Computed values

## MgIn (P4/mmm)
r2SCAN+rVV10 results
enthalpy of formation: -0.14 eV/atom

## Rb3KNa2P2 (P-3m1, no. 164)
DD-RSH-CAM with spin-orbit coupling results
calculated DD-RSH-CAM minimum direct gap minus fundamental gap: 0.00 eV

## La2CBr2 (P-3m1)
r2SCAN+rVV10 results
exfoliation energy: 13.2 meV/Å²

## B1 KI
r2SCAN+U results
enthalpy of formation: -1.71 eV/atom
measured: formation enthalpy = -327.65 kJ/mol (298 K)

## GaAl3N2As2 (P-4m2, no. 115)
PBE0@PBE results
calculated Eg^dir: 2.140 eV

## Al2UO6 (P42/mnm, no. 136)
DD-r2SCANH with spin-orbit coupling results
calculated band gap Eg: 3.92 eV

## Cu2WSe4 (Pma2, no. 28)
r2SCAN+D4 results
minimum splitting between the top two valence bands near the VBM: 0.00 eV
smallest principal effective mass of holes: 0.72 mₑ
largest principal effective mass of holes: 1.43 mₑ
splitting between the top two valence bands at the VBM: 0.04 eV
maximum-to-minimum intralayer mh* ratio: 2.0
hole effective mass along the lightest in-plane direction: 0.72 mₑ

## Zr3Ga (Pm-3m, no. 221)
anisotropic Eliashberg theory in PBEsol results
Tc obtained by solving the anisotropic Eliashberg equations: 0.6 K

## LiTaSiO5 (Cc, no. 9)
r2SCAN, an upper bound results
polar well depth: -4.9 meV/atom
ferroelectric switching barrier: 5.8 meV/atom

## BiGeAsO6 (P312)
HSE results
calculated minimum direct band gap: 4.26 eV

## CuInP2Se6 (P-31c, no. 163), 2D form, thickness 1 layer
PBE+D3(BJ) results
cleaving energy: 0.37 J/m2

## GaRuO4 (I41md, no. 109)
r²SCAN results
maximum magnetic moment on an individual atom: 1.40 μ_B
magnetic polarization J: 0.00 T